Computed values

Within r2SCAN meta-GGA, CuAl$_3$As$_2$Se$_2$ (P$\bar{4}$m2) is found to have a r2SCAN-BTE κ$_l$ ∥ a at 300 K of 12.56 W/(m K), a lattice thermal conductivity along the b axis at 300 K (BTE, r2SCAN) of 12.56 W/(m K), a c-axis phonon thermal conductivity κ$_{ph}$ at T = 300 K (Boltzmann transport equation, r²SCAN meta-GGA) of 5.92 W/(m K), a Λ$_{50}$ at 300 K (phonon BTE, r2SCAN) of 93.9 nm, a lattice contribution to the thermal conductivity at 300 K (directional average, single isotope per element, r2SCAN + BTE) of 10.49 W/(m K) and a proportion of heat-carrying phonon scattering due to four-phonon interactions in an r2SCAN BTE calculation at 300 K of 14.9 %.
Within r2SCAN meta-GGA, B2AsP (I-42d) is found to have a r2SCAN-BTE κ$_l$ ∥ a at 300 K of 262.92 W/(m K), a lattice thermal conductivity along the b axis at 300 K (BTE, r2SCAN) of 262.92 W/(m K), a c-axis phonon thermal conductivity κ$_{ph}$ at T = 300 K (Boltzmann transport equation, r²SCAN meta-GGA) of 263.17 W/(m K), a Λ$_{50}$ at 300 K (phonon BTE, r2SCAN) of 748.6 nm, a lattice contribution to the thermal conductivity at 300 K (directional average, single isotope per element, r2SCAN + BTE) of 274.21 W/(m K) and a proportion of heat-carrying phonon scattering due to four-phonon interactions in an r2SCAN BTE calculation at 300 K of 3.4 %.
Li$_2$ScMgSnSb (P3m1) was studied in r2SCAN meta-GGA (remark: without scattering by electrons; metallic, and in good metals electrons carry most of the heat; the lattice part leaves out scattering by electrons, so may be too high), where its r2SCAN-BTE κ$_l$ ∥ a at 300 K equals 1.96 W/(m K), its lattice thermal conductivity along the b axis at 300 K (BTE, r2SCAN) equals 1.96 W/(m K), its c-axis phonon thermal conductivity κ$_{ph}$ at T = 300 K (Boltzmann transport equation, r²SCAN meta-GGA) equals 1.85 W/(m K), its lattice contribution to the thermal conductivity at 300 K (directional average, single isotope per element, r2SCAN + BTE) equals 1.94 W/(m K) and its max. principal κ$_L$ (300 K, BTE, r2SCAN) equals 1.96 W/(m K).
Within r2SCAN+rVV10, SrBi$_2$O$_4$ (C2/m) is found to have a r2SCAN-BTE κ$_l$ ∥ a at 300 K of 0.91 W/(m K), a lattice thermal conductivity along the b axis at 300 K (BTE, r2SCAN) of 4.94 W/(m K), a c-axis phonon thermal conductivity κ$_{ph}$ at T = 300 K (Boltzmann transport equation, r²SCAN meta-GGA) of 1.58 W/(m K), a Λ$_{50}$ at 300 K (phonon BTE, r2SCAN) of 12.6 nm, a lattice contribution to the thermal conductivity at 300 K (directional average, single isotope per element, r2SCAN + BTE) of 2.48 W/(m K) and a proportion of heat-carrying phonon scattering due to four-phonon interactions in an r2SCAN BTE calculation at 300 K of 9.7 %.
Cu$_2$HgSiSe$_3$S (Cm) was studied in r2SCAN+rVV10, where its r2SCAN-BTE κ$_l$ ∥ a at 300 K equals 1.39 W/(m K), its lattice thermal conductivity along the b axis at 300 K (BTE, r2SCAN) equals 1.37 W/(m K), its c-axis phonon thermal conductivity κ$_{ph}$ at T = 300 K (Boltzmann transport equation, r²SCAN meta-GGA) equals 1.18 W/(m K), its Λ$_{50}$ at 300 K (phonon BTE, r2SCAN) equals 40.8 nm, its lattice contribution to the thermal conductivity at 300 K (directional average, single isotope per element, r2SCAN + BTE) equals 1.25 W/(m K) and its proportion of heat-carrying phonon scattering due to four-phonon interactions in an r2SCAN BTE calculation at 300 K equals 23.1 %.
Ag$_2$HgSiTe$_4$ (I$\bar{4}$2m) was studied in r2SCAN+rVV10, where its r2SCAN-BTE κ$_l$ ∥ a at 300 K equals 0.51 W/(m K), its lattice thermal conductivity along the b axis at 300 K (BTE, r2SCAN) equals 0.51 W/(m K), its c-axis phonon thermal conductivity κ$_{ph}$ at T = 300 K (Boltzmann transport equation, r²SCAN meta-GGA) equals 0.38 W/(m K), its Λ$_{50}$ at 300 K (phonon BTE, r2SCAN) equals 15.3 nm, its lattice contribution to the thermal conductivity at 300 K (directional average, single isotope per element, r2SCAN + BTE) equals 0.47 W/(m K) and its proportion of heat-carrying phonon scattering due to four-phonon interactions in an r2SCAN BTE calculation at 300 K equals 37.0 %.
Within r2SCAN meta-GGA, CuHgSI (Pna2$_1$) is found to have a r2SCAN-BTE κ$_l$ ∥ a at 300 K of 0.41 W/(m K), a lattice thermal conductivity along the b axis at 300 K (BTE, r2SCAN) of 0.30 W/(m K), a c-axis phonon thermal conductivity κ$_{ph}$ at T = 300 K (Boltzmann transport equation, r²SCAN meta-GGA) of 0.43 W/(m K), a Λ$_{50}$ at 300 K (phonon BTE, r2SCAN) of 10.1 nm, a lattice contribution to the thermal conductivity at 300 K (directional average, single isotope per element, r2SCAN + BTE) of 0.38 W/(m K) and a proportion of heat-carrying phonon scattering due to four-phonon interactions in an r2SCAN BTE calculation at 300 K of 32.0 %.
Within r2SCAN+rVV10, Tl2Cu2ZrTe4 (C222) is found to have a r2SCAN-BTE κ$_l$ ∥ a at 300 K of 0.39 W/(m K), a lattice thermal conductivity along the b axis at 300 K (BTE, r2SCAN) of 0.20 W/(m K), a c-axis phonon thermal conductivity κ$_{ph}$ at T = 300 K (Boltzmann transport equation, r²SCAN meta-GGA) of 0.35 W/(m K), a Λ$_{50}$ at 300 K (phonon BTE, r2SCAN) of 2.3 nm, a lattice contribution to the thermal conductivity at 300 K (directional average, single isotope per element, r2SCAN + BTE) of 0.32 W/(m K) and a proportion of heat-carrying phonon scattering due to four-phonon interactions in an r2SCAN BTE calculation at 300 K of 31.2 %.